{"compound": "HfRu4Ge3", "space_group": "Pmmm, No. 47", "method": "AM05", "remark": "doubtful: it includes the strain energy of another functional's geometry", "formation energy [eV per atom]": -0.4}
{"compound": "cattierite (CoS2)", "measured": "formation enthalpy = -153.1 kJ/mol (cubic, 298 K)", "method": "r2SCAN+D4", "formation energy [eV per atom]": -0.5}
{"compound": "Cs2CuCmBr6", "space_group": "Fm-3m", "method": "r2SCAN+rVV10", "formation energy [eV per atom]": -1.7}
{"compound": "Rb3Y3PaSe8", "space_group": "R-3m, No. 166", "method": "r2SCAN+rVV10", "formation energy [eV per atom]": -2.0}
{"compound": "Be4IrIn", "space_group": "F-43m, No. 216", "method": "MS-B86bl", "formation energy [eV per atom]": -0.3}
{"compound": "C6H4BO2Br", "space_group": "C2/c, No. 15", "method": "r2SCAN+rVV10", "formation energy [eV per atom]": -0.4}
{"compound": "Mg(BH4)2", "space_group": "F222, No. 22", "method": "r2SCAN", "formation energy [eV per atom]": -0.3}
{"compound": "ZnAu2O4", "space_group": "I41/amd", "method": "r2SCAN", "formation energy [eV per atom]": -0.5}
{"compound": "Cr3Si", "space_group": "Fm-3m", "measured": "Cr3Si (Pm-3n): formation enthalpy = -0.36 eV/atom (298 K)", "method": "revTPSS", "remark": "doubtful", "formation energy [eV per atom]": -0.2}
{"compound": "BaMg2Ag2", "space_group": "I4/mmm, No. 139", "method": "LDA", "remark": "doubtful: it includes the strain energy of another functional's geometry", "formation energy [eV per atom]": -0.2}
{"compound": "Cs2GeP2", "space_group": "Ibam, No. 72", "method": "HSE06", "formation energy [eV per atom]": -0.4}
{"compound": "MgB2C6", "space_group": "P2_1/c, No. 14", "method": "r2SCAN", "formation energy [eV per atom]": -0.1}
{"compound": "Zn2P2S6", "space_group": "C2/m", "method": "optB86b-vdW", "formation energy [eV per atom]": -0.4}
{"compound": "Sr4FeMoO8", "space_group": "C2/m, No. 12", "method": "r2SCAN+U", "formation energy [eV per atom]": -2.7}
{"compound": "Ca2MnNi3As4", "space_group": "P-4m2, No. 115", "method": "r2SCAN", "formation energy [eV per atom]": -0.7}
{"compound": "Hf4Ta3Mo4Os", "space_group": "R3m", "method": "r2SCAN", "formation energy [eV per atom]": -0.2}